Simulation summary

Formula	Symmetry	Method	ρ [g/cm³]	ΔE vs. competing phases [meV per atom]	E_coh [eV atom⁻¹]
cesium tin iodide (CsSn₂I₅)	I4/mcm, #140	r²SCAN+rVV10	5.15	6	2.73